DFT results

When rhombohedral Sr2LaSbO6 (R-3) is calculated with r²SCAN, the ΔE_hull is 12 meV per atom, the crystal binding energy relative to isolated atoms is 5.55 eV atom⁻¹, the mass density is 5.80 g/cm³ and the energy of formation including the spin-orbit interaction is -2.836 eV atom⁻¹. Experimentally, Sr2LaSbO6 (cubic, Fm-3m) has a density of 5.91 g/cm³. When cubic Fr2LiAcCl6 (Fm-3m) is calculated with r2SCAN+rVV10, the ΔE_hull is 27 meV per atom, the mass density is 4.68 g/cm³ and the energy of formation including the spin-orbit interaction is -2.505 eV atom⁻¹. When Bi2CuMnO6 (C2) is calculated with r2SCAN+U, the ΔE_hull is 71 meV per atom, the mass density is 8.76 g/cm³ and the energy of formation including the spin-orbit interaction is -1.272 eV atom⁻¹. When triclinic BaAg2SnTe3S (P1) is calculated with r2SCAN+rVV10, the ΔE_hull is 55 meV per atom, the crystal binding energy relative to isolated atoms is 3.52 eV atom⁻¹, the mass density is 5.87 g/cm³ and the energy of formation including the spin-orbit interaction is -0.686 eV atom⁻¹. When monoclinic Tl3Bi2UTe6 (C2/m) is calculated with r2SCAN+rVV10, the ΔE_hull is 11 meV per atom, the crystal binding energy relative to isolated atoms is 3.27 eV atom⁻¹, the mass density is 7.97 g/cm³ and the energy of formation including the spin-orbit interaction is -0.426 eV atom⁻¹. We ran r2SCAN+rVV10 on orthorhombic K8As2Se (Immm) and found that its ΔE_hull is 14 meV per atom, its crystal binding energy relative to isolated atoms is 2.15 eV atom⁻¹ and its mass density is 2.44 g/cm³. We ran r2SCAN+rVV10 on elpasolite Cs2LiYCl6 (Fm-3m) and found that its ΔE_hull is 0.0 meV per atom, its crystal binding energy relative to isolated atoms is 4.08 eV atom⁻¹ and its mass density is 3.40 g/cm³. Measurements on Cs2LiYCl6 (Fm-3m) find a density of 3.31 g/cm³. We ran r2SCAN+U on TlHgPuBr6 (P-31c) and found that its ΔE_hull is 47 meV per atom and its mass density is 5.56 g/cm³. We ran r2SCAN+rVV10 on monoclinic Sr2ZnAsP (P21/m) and found that its ΔE_hull is 64 meV per atom, its crystal binding energy relative to isolated atoms is 3.51 eV atom⁻¹ and its mass density is 4.20 g/cm³. We ran r²SCAN on trigonal RbNp(PO4)2 (P-3) and found that its ΔE_hull is 24 meV per atom, its crystal binding energy relative to isolated atoms is 5.56 eV atom⁻¹, its mass density is 4.30 g/cm³ and its energy of formation including the spin-orbit interaction is -2.674 eV atom⁻¹. When rhombohedral EuAmO4 (R-3m) is calculated with r²SCAN (remark: One compound that might be among its lowest competing phases, Eu5Am5O19 (structure by analogy, space group P1, with 29 atoms in its primitive cell), went uncalculated, so the energy above the hull may be too low), the ΔE_hull is 0.0 meV per atom. When monoclinic AsP3 (Pm) is calculated with r2SCAN+rVV10, the ΔE_hull is 38 meV per atom, the crystal binding energy relative to isolated atoms is 3.39 eV atom⁻¹ and the mass density is 3.30 g/cm³. We ran r2SCAN+U on orthorhombic CuCdPtO4 (Imma) and found that its ΔE_hull is 10 meV per atom, its mass density is 8.42 g/cm³ and its energy of formation including the spin-orbit interaction is -0.975 eV atom⁻¹. We ran r2SCAN+U on triclinic CaVO3 (P-1) and found that its ΔE_hull is 11 meV per atom and its mass density is 4.28 g/cm³. When CaVO3 (perovskite type, Pnma) is measured, the density is 4.291 g/cm³ (X-ray cell volume). We ran r²SCAN on K2LiAlH6 (R-3m) and found that its ΔE_hull is 0.0 meV per atom, its crystal binding energy relative to isolated atoms is 2.46 eV atom⁻¹ and its mass density is 1.62 g/cm³. Measurements on K2LiAlH6 (R-3m) find a density of 1.571 g/cm³. We ran r2SCAN+rVV10 on β-HgI2 and found that its ΔE_hull is 0.0 meV per atom, its crystal binding energy relative to isolated atoms is 1.55 eV atom⁻¹, its mass density is 6.41 g/cm³ and its energy of formation including the spin-orbit interaction is -0.325 eV atom⁻¹. Experiment gives HgI2 (Cmc21) a density of 6.09 g/cm³ (β, orthorhombic) and a formation enthalpy of -24.6 kcal/mol (yellow, 298 K). Experiment gives HgI2 (P42/nmc) a cohesive energy of 1.31 eV per atom (heats of formation). We ran r2SCAN+rVV10 on Sc2IBr2 (C2/m) and found that its ΔE_hull is 12 meV per atom, its crystal binding energy relative to isolated atoms is 4.03 eV atom⁻¹, its mass density is 4.17 g/cm³ and its energy of formation including the spin-orbit interaction is -1.455 eV atom⁻¹. We ran r²SCAN on trigonal ordered Ba1.5Sr0.5PN3 (P-3m1) and found that its ΔE_hull is 65 meV per atom, its crystal binding energy relative to isolated atoms is 4.69 eV atom⁻¹ and its mass density is 4.61 g/cm³. We ran r2SCAN+rVV10 on C15H12Br2O3 (P-1) and found that its ΔE_hull is 256 meV per atom, its crystal binding energy relative to isolated atoms is 5.00 eV atom⁻¹ and its mass density is 1.94 g/cm³. When triclinic SiO2 (P-1) is calculated with r²SCAN, the ΔE_hull is 16 meV per atom, the crystal binding energy relative to isolated atoms is 6.46 eV atom⁻¹ and the mass density is 1.76 g/cm³. In experiments on SiO2 (amorphous), the cohesive energy is 1851.5 kJ/mol (298 K, enthalpy of atomisation from thermochemical data). In experiments on SiO2 (hexagonal quartz-like), the density is 2.65 g/cm³. When LiBi2TaS6 (R3) is calculated with r²SCAN, the ΔE_hull is 29 meV per atom, the crystal binding energy relative to isolated atoms is 3.99 eV atom⁻¹, the mass density is 5.66 g/cm³ and the energy of formation including the spin-orbit interaction is -0.735 eV atom⁻¹. When monoclinic K2BaNpS4 (P2/m) is calculated with r2SCAN+rVV10, the ΔE_hull is 55 meV per atom, the crystal binding energy relative to isolated atoms is 4.55 eV atom⁻¹, the mass density is 4.15 g/cm³ and the energy of formation including the spin-orbit interaction is -1.895 eV atom⁻¹. We ran r2SCAN+rVV10 on orthorhombic Rb2FeGaSe4 (Fddd) and found that its ΔE_hull is 68 meV per atom, its crystal binding energy relative to isolated atoms is 3.53 eV atom⁻¹ and its mass density is 4.19 g/cm³. When triclinic C20H20Cu5N6O14 (P-1) is calculated with r2SCAN+rVV10, the ΔE_hull is 230 meV per atom, the crystal binding energy relative to isolated atoms is 4.90 eV atom⁻¹ and the mass density is 2.38 g/cm³. We ran r2SCAN+rVV10 on orthorhombic KScCl4 (Pbcn) and found that its ΔE_hull is 15 meV per atom, its crystal binding energy relative to isolated atoms is 4.19 eV atom⁻¹ and its mass density is 2.10 g/cm³. When monoclinic Bi3O4F (C2/m) is calculated with r2SCAN+rVV10, the ΔE_hull is 109 meV per atom, the crystal binding energy relative to isolated atoms is 3.98 eV atom⁻¹, the mass density is 9.03 g/cm³ and the energy of formation including the spin-orbit interaction is -1.327 eV atom⁻¹. When Pb8O5(PO4)2 (C2/m) is calculated with r2SCAN+rVV10, the ΔE_hull is 0.0 meV per atom, the crystal binding energy relative to isolated atoms is 4.75 eV atom⁻¹, the mass density is 8.38 g/cm³ and the energy of formation including the spin-orbit interaction is -1.662 eV atom⁻¹. When orthorhombic Rb2CuAuO4 (Amm2) is calculated with r²SCAN, the ΔE_hull is 12 meV per atom, the crystal binding energy relative to isolated atoms is 3.52 eV atom⁻¹, the mass density is 4.97 g/cm³ and the energy of formation including the spin-orbit interaction is -1.015 eV atom⁻¹. We ran r2SCAN+U on monoclinic PbFeP2O7 (P21/c) and found that its ΔE_hull is 0.0 meV per atom, its mass density is 5.02 g/cm³ and its energy of formation including the spin-orbit interaction is -2.211 eV atom⁻¹. When rhombohedral La2TiP2N6 (R-3m) is calculated with r²SCAN, the ΔE_hull is 80 meV per atom, the crystal binding energy relative to isolated atoms is 5.72 eV atom⁻¹ and the mass density is 5.62 g/cm³. We ran r2SCAN+U on monoclinic SrTiVO5 (C2/c) and found that its ΔE_hull is 53 meV per atom and its mass density is 4.26 g/cm³. When rhombohedral Ag12SnTe7 (R-3) is calculated with r2SCAN+rVV10, the ΔE_hull is 80 meV per atom, the crystal binding energy relative to isolated atoms is 2.97 eV atom⁻¹, the mass density is 7.91 g/cm³ and the energy of formation including the spin-orbit interaction is -0.016 eV atom⁻¹.